DFT results

r2SCAN+rVV10 predicts that LiGa2BrCl6 (C2) has a total spin moment of 0.00 μB/formula unit.
r2SCAN+rVV10 gives LuAcPt (P4/nmm) a net magnetic moment of 0.00 μB/formula unit.